Crystal; Space group; System; Functional; Remark; Formation energy with Fermi level in mid gap [eV]
MgCd2Te3; #9; Pm at the Cd position (Pm_Cd), Wyckoff position 4a at (0.0, 0.25, 0.5), chemical potentials most favourable to the defect; r2SCAN+rVV10 with HSE06 band edges; -; 1.18
Mg2CdS3; Fdd2; Cd on S's site, site 16b at 0.0 0.25 0.37, in the growth that favours it most; r2SCAN with HSE06 band edges; further charges may be stable; 2.66
CdSiAsP; #9; In at the Cd position (In_Cd), under the most favorable growth conditions for the defect; r2SCAN with HSE06 band edges; -; 0.38
AgGaGeS4 (AGGS); #82; Ag-on-Ga antisite defect (Ag_Ga), under the most favorable growth conditions for the defect; r2SCAN with HSE06 band edges; -; 1.09